Computed values

Within DFT-PBEsol, CsCl-type YSb [Pm-3m] is found to have a unit-cell volume of 52.64 Å³ and a number of formula units Z of 1. Zr2RuB [P63/mmc] was studied in DFT-PBEsol, where its unit-cell volume equals 127.7 Å³ and its number of atoms in the cell equals 8. orthorhombic germanium(II) sulfide [Pnma] was studied in optB86b-vdW, where its unit-cell volume (8 atoms) equals 165.5 Å³. hexagonal Fe2SeTe [P-6m2] was studied in DFT-PBE, where its unit-cell volume equals 70.07 Å³, its number of formula units Z equals 1 and its volume per atom equals 17.52 Å³. Within DFT (r2SCAN), tetragonal ScAg3Au12 [P4/mmm] is found to have a unit-cell volume of 281.3 Å³ and a number of formula units Z of 1. Within DFT-PBEsol, triclinic InFeBr6 [P-1] is found to have a unit-cell volume (8 atoms) of 213.2 Å³ and a volume per atom of 26.65 Å³. Within DFT (r2SCAN), cubic Y3MgH8 [Pm-3m] is found to have a unit-cell volume of 132.6 Å³ and a number of formula units Z of 1. Within DFT-PBE, orthorhombic Tb2Ni3Sn9 [Cmcm] is found to have a unit-cell volume of 1264 Å³ and a number of formula units Z of 4. Within BEEF-vdW, tetragonal ZrTi5Zn2In4 [I4mm] is found to have a unit-cell volume of 448.9 Å³, a number of formula units Z of 2 and a volume per atom of 18.70 Å³. Within PET-OMAD-S (machine-learned potential), monoclinic In3GaAl2N6 [Cm] is found to have a unit-cell volume of 314.1 Å³ and a number of formula units Z of 2. Within DFT-PBEsol, orthorhombic Au3In2 [Fddd] (remark: doubtful: it relaxed to a cell whose proportions differ from the given one's by over 8%) is found to have a unit-cell volume (Z = 8) of 817.9 Å³ and a volume per atom of 20.45 Å³. Within r2SCAN+rVV10, PdPtBr4 [P42/m] is found to have a unit-cell volume (12 atoms) of 334.2 Å³ and a volume per atom of 27.85 Å³. Within PBE+D3, AlN [P63/mmc] is found to have a unit-cell volume (Z = 2) of 34.08 Å³ and a volume per atom of 8.520 Å³. tetragonal Co4AgAl5 [P4/mmm] was studied in PET-OMat-S (machine-learned potential), where its unit-cell volume (Z = 1) equals 125.9 Å³. Within DFT (r2SCAN), orthorhombic TaSi2 (tantalum disilicide) [Fddd] is found to have a unit-cell volume of 350.4 Å³ and a number of atoms in the cell of 24. Hg3CdSeSTe2 [Pm] was studied in PET-OMat-S (machine-learned potential), where its unit-cell volume equals 521.8 Å³ and its number of formula units Z equals 2.